{"formula": "FeBe5 (100) surface", "sg": "F-43m", "case": "terminated by half a layer of Be over 2 Be", "xc": "r2SCAN", "E_surf [J/m^2]": 2.44}
{"formula": "MgCuP (001) surface", "sg": "P4/nmm", "case": "18.3 Å film", "xc": "LDA", "remark": "doubtful: it includes the strain energy of another functional's geometry", "E_surf [J/m^2]": 0.91}
{"formula": "Sc2NiAg (103) surface", "sg": "P4/mmm", "case": "no spin", "xc": "r2SCAN", "E_surf [J/m^2]": 1.29}
{"formula": "MnSn (10-10) surface", "sg": "P6/mmm", "case": "12.3 Å film", "xc": "HISS", "remark": "doubtful: it includes the strain energy of another functional's geometry", "E_surf [J/m^2]": 0.38}
{"formula": "Ba3Sc4O9 (02-27) surface", "sg": "R-3", "case": "terminated by Ba (out of Ba3Sc4O7) over O, Ba2Sc4O7 (out of Ba3Sc4O7) and O", "xc": "r2SCAN", "E_surf [J/m^2]": 1.06}
{"formula": "CoGeTe (010) surface", "sg": "Pbca", "case": "terminated by Ge over Co", "xc": "r2SCAN", "E_surf [J/m^2]": 0.88}
{"formula": "BaAu2Sn2", "sg": "P4/nmm", "case": "(100) surface, ending in BaAu2Sn2 over BaAu2Sn2", "xc": "r2SCAN", "E_surf [J/m^2]": 0.65}
{"formula": "Sr6Mg23Cd (100) surface", "sg": "Fm-3m", "xc": "r2SCAN", "E_surf [J/m^2]": 0.65}